{"formula": "tetragonal TiZnCd2", "sg": "P4/mmm, No. 123", "xc": "GGA-PBEsol", "cell volume V (Z = 1) [Å³]": 69.98}
{"formula": "tetragonal TiRhAg2", "sg": "I4/mmm, No. 139", "xc": "DFT-LDA", "unit-cell volume (Z = 2) [Å³]": 118.8, "volume per atom [Å³]": 14.85}
{"formula": "hexagonal AuCu5", "sg": "P-62m, No. 189", "xc": "PET-OMat-S (machine-learned potential)", "unit cell volume [Å³]": 77.63, "number of formula units Z": 1, "volume per atom [Å³]": 12.94}
{"formula": "tetragonal MgCdZn2Te4", "sg": "I-4, No. 82", "xc": "r²SCAN", "conventional cell volume [Å³]": 504.6, "number of formula units Z": 2}
{"formula": "cubic CoPtAgAl", "sg": "F-43m, No. 216", "xc": "r²SCAN", "remark": "doubtful", "unit-cell volume (16 atoms) [Å³]": 233.6, "volume per atom [Å³]": 14.60}
{"formula": "monoclinic Nb2CoAlS2", "sg": "Pm, No. 6", "xc": "GGA-PBE", "unit cell volume (Z = 1) [Å³]": 92.04}
{"formula": "Ba2TlSbO6", "sg": "P4/mmm", "xc": "r2SCAN-L", "cell volume V (Z = 1) [Å³]": 153.4}
{"formula": "trigonal KAu3S2", "sg": "P-3m1, No. 164", "xc": "GGA-PBEsol", "volume of the conventional unit cell (6 atoms) [Å³]": 153.6}
{"formula": "trigonal GaAl2P3", "sg": "P3m1, No. 156", "xc": "r2SCAN+D3(BJ)", "volume of the conventional unit cell (6 atoms) [Å³]": 120.9, "volume per atom [Å³]": 20.16}
{"formula": "Re3FePdNi3", "sg": "P4mm", "xc": "SevenNet-l3i5 (machine-learned potential)", "unit cell volume (Z = 1) [Å³]": 105.6}
{"formula": "trigonal Ba2InRuO6", "sg": "P-3m1, No. 164", "xc": "r²SCAN", "unit cell volume (Z = 3) [Å³]": 432.0}
{"formula": "monoclinic Ag3Al4", "sg": "C2/m, No. 12", "xc": "r²SCAN", "unit cell volume [Å³]": 231.6, "number of formula units Z": 2}
{"formula": "rhombohedral Hf4CN3", "sg": "R-3m, No. 166", "xc": "r²SCAN", "conventional cell volume (hexagonal axes) [Å³]": 283.9, "number of atoms in the cell": 24}
{"formula": "orthorhombic SiGeC14", "sg": "Imm2, No. 44", "xc": "CHGNet 0.3.0 (machine-learned potential)", "unit cell volume [Å³]": 218.1, "number of formula units Z": 2}
{"formula": "rhombohedral Co3Ag3O4", "sg": "R-3m, No. 166", "xc": "r²SCAN", "remark": "not the ground state", "volume of the unit cell (hexagonal axes) [Å³]": 450.0, "number of formula units Z": 3, "volume per atom [Å³]": 15.00}
{"formula": "orthorhombic Mn2C", "sg": "Pbcn, No. 60", "xc": "r²SCAN", "unit cell volume [Å³]": 125.9, "number of atoms in the cell": 12}
{"formula": "monoclinic MgCrP4O12", "sg": "C2/c, No. 15", "xc": "r2SCAN+U", "unit cell volume (72 atoms) [Å³]": 871.9}
{"formula": "trigonal titanium(IV) oxide", "sg": "P3121, No. 152", "xc": "GFN1-xTB (tight binding)", "unit cell volume [Å³]": 153.2, "number of formula units Z": 3}
{"formula": "perovskite potassium trifluoromagnesate", "sg": "Pm-3m, No. 221", "xc": "PBEsol, at 300 K with vibrations, on the crystal relaxed again in that", "cell volume V (5 atoms) [Å³]": 65.15}
{"formula": "tetragonal SrAu2Sn2", "sg": "I4/mmm, No. 139", "xc": "MACE-MPA-0 (machine-learned potential)", "unit-cell volume [Å³]": 261.8, "number of formula units Z": 2}
{"formula": "Hf8In", "sg": "I4/mmm", "xc": "r2SCAN-L", "unit cell volume (Z = 2) [Å³]": 399.5, "volume per atom [Å³]": 22.19}
{"formula": "tetragonal SrCoCdGa2", "sg": "P4/mmm, No. 123", "xc": "GGA-PBEsol", "cell volume V (Z = 1) [Å³]": 104.0}
{"formula": "tetragonal K2Na3Mg2P2", "sg": "I4/mmm, No. 139", "xc": "r2SCAN+rVV10", "volume of the conventional unit cell [Å³]": 537.8, "number of formula units Z": 2}
{"formula": "orthorhombic TlAgSe", "sg": "Pnma, No. 62", "xc": "HSE06+D3", "cell volume (Z = 4) [Å³]": 278.5}
{"formula": "Mo2AlC MAX phase", "sg": "P63/mmc, No. 194", "xc": "r²SCAN", "conventional cell volume (8 atoms) [Å³]": 105.7}
{"formula": "pyrite-type osmium(IV) oxide", "xc": "r²SCAN", "volume of the unit cell [Å³]": 116.2, "number of atoms in the cell": 12}
{"formula": "YFe6Al6", "sg": "Immm", "xc": "r²SCAN", "cell volume V (Z = 2) [Å³]": 368.9}
{"formula": "NiAgCuAl4", "sg": "Pm", "xc": "SevenNet-0 (machine-learned potential)", "unit cell volume (14 atoms) [Å³]": 207.8}
{"formula": "Ta2Te4O13", "sg": "Pc", "xc": "r²SCAN", "volume of the conventional unit cell [Å³]": 563.5, "number of atoms in the cell": 38}
{"formula": "MoNi9Ga2", "sg": "P4/mmm", "xc": "r²SCAN", "unit cell volume (12 atoms) [Å³]": 134.5}
{"formula": "rhombohedral HeK4ZnAs2", "sg": "R-3m, No. 166", "xc": "r²SCAN", "cell volume V (hexagonal axes, 24 atoms) [Å³]": 769.0, "volume per atom [Å³]": 32.04}
{"formula": "cubic Sr2ZrPbO6", "sg": "Fm-3m, No. 225", "xc": "GGA-PBEsol", "cell volume (Z = 4) [Å³]": 578.5}